Sr2Au5Ge3 (strontium gold germanide) in Ibam, No. 72 was studied in r2SCAN, where its mean Sr Bader volume equals 18.9 Å3, its mean Au Bader volume equals 24.9 Å3 and its mean Ge Bader volume equals 18.6 Å3.